First-principles data

InCl<sub>2</sub>Br [C2/m], +3% shear, axes [010] and [001] / rVV10 / lowest optical phonon at the zone centre (negative if imaginary): 52.46 cm⁻¹
europium cadmium antimonide EuCd<sub>2</sub>Sb<sub>2</sub> [P-3m1], (10-11) face, 10.7-Å-thick slab / PBEsol+SOC / density of states within about 0.2 eV of the Fermi level: 0.903 states/eV per atom / largest spin moment on one atom: 6.592 μB / largest orbital moment on one atom, in size: 0.224 μB